{"compound": "Na4PtSc3O8 (sodium platinum scandium oxide)", "space_group": "C2/m, no. 12", "method": "r2SCAN shifted to the HSE06 gap", "refractive index in the long-wavelength limit": 2.00, "high-frequency relative permittivity": 4.02, "refractive index n (λ = 589 nm)": 2.10, "long-wavelength birefringence": 0.197, "refractive-index anisotropy at 589 nm": 0.299, "photon energy at which the direct absorption coefficient reaches 1 μm⁻¹ [eV]": 2.45}